crystal; symmetry; method; result
orthorhombic Hf2Ir5Ga; Pbam; r²SCAN; "field gradient Vzz (Ga) -4.47 ×10²¹ V/m²; field gradient's asymmetry (Ga) 0.70"
orthorhombic Y2Al3Ge; Pmm2; r²SCAN; "field gradient Vzz (Ge) -2.92 ×10²¹ V/m²; field gradient's asymmetry (Ge) 0.57; quadrupole coupling size (Ge) 13.9 MHz; highest NQR line (Ge) 2.25 MHz"
Sc8CAs3S3; R-3m; r²SCAN; "field gradient Vzz (S) -1.06 ×10²¹ V/m²; field gradient's asymmetry (S) 0.15; quadrupole coupling size (S) 1.78 MHz; highest NQR line (S) 0.893 MHz"
tetragonal Cs2MoBr2Cl4; I4/mmm; r2SCAN+U+rVV10; "field gradient Vzz (Cs) 3.26 ×10²¹ V/m²; field gradient's asymmetry (Cs) 0.00; quadrupole coupling size (Cs) 0.271 MHz; highest NQR line (Cs) 0.058 MHz; field gradient Vzz (Mo) -13.0 ×10²¹ V/m²; field gradient's asymmetry (Mo) 0.00"
orthorhombic BaCaO2; Pnma; r²SCAN; "field gradient Vzz (Ba) 7.19 ×10²¹ V/m²; field gradient's asymmetry (Ba) 0.06; quadrupole coupling size (Ba) 41.0 MHz; highest NQR line (Ba) 20.5 MHz; field gradient Vzz (Ca) 2.47 ×10²¹ V/m²; field gradient's asymmetry (Ca) 0.69"
C12H8MnN10; P-1; r2SCAN+rVV10; "field gradient Vzz (Mn) -1.43 ×10²¹ V/m²; field gradient's asymmetry (Mn) 0.88; quadrupole coupling size (Mn) 11.4 MHz; highest NQR line (Mn) 3.08 MHz"
triclinic HgC3NH4Br2; P-1; r2SCAN+rVV10; "field gradient Vzz (N) -8.31 ×10²¹ V/m²; field gradient's asymmetry (N) 0.44; quadrupole coupling size (N) 4.10 MHz; highest NQR line (N) 3.53 MHz"
Sc2Cu2Sb; P4/mbm; r²SCAN; "field gradient Vzz (Sc) -4.43 ×10²¹ V/m²; field gradient's asymmetry (Sc) 0.14; quadrupole coupling size (Sc) 23.6 MHz; highest NQR line (Sc) 5.04 MHz; field gradient Vzz (Cu) 3.08 ×10²¹ V/m²; field gradient's asymmetry (Cu) 0.23"
hexagonal Y2MgAl3; P6_3/mmc; r²SCAN; "field gradient Vzz (Al) 1.31 ×10²¹ V/m²; field gradient's asymmetry (Al) 0.56; quadrupole coupling size (Al) 4.66 MHz; highest NQR line (Al) 1.33 MHz"
tetragonal NbZnGaAl; I-4m2; r²SCAN; "field gradient Vzz (Nb) -5.34 ×10²¹ V/m²; field gradient's asymmetry (Nb) 0.00; quadrupole coupling size (Nb) 41.3 MHz; highest NQR line (Nb) 6.88 MHz; field gradient Vzz (Zn) -2.28 ×10²¹ V/m²; field gradient's asymmetry (Zn) 0.00"
CsAgSb2Cl8; P-1; r2SCAN+rVV10; "field gradient Vzz (Sb) -21.8 ×10²¹ V/m²; field gradient's asymmetry (Sb) 0.41; quadrupole coupling size (Sb) 287 MHz; highest NQR line (Sb) 83.4 MHz"
orthorhombic MnFe14Si; Cmmm; r²SCAN; "field gradient Vzz (Mn) 4.17 ×10²¹ V/m²; field gradient's asymmetry (Mn) 0.09; quadrupole coupling size (Mn) 33.3 MHz; highest NQR line (Mn) 9.96 MHz; field gradient Vzz (Si) 0.40 ×10²¹ V/m²; field gradient's asymmetry (Si) 0.50"